Computed values

Crystal & Symmetry & Theory & Remark & ΔEf [eV/atom] \\
\hline
W₂Mo₂Ir₃Pt & Cmm2, no. 35 & DFT-LDA & doubtful: it includes the strain energy of another functional's geometry & -0.36 \\
HfTiMoPd & P4mm, no. 99 & GGA-PBEsol & - & -0.44 \\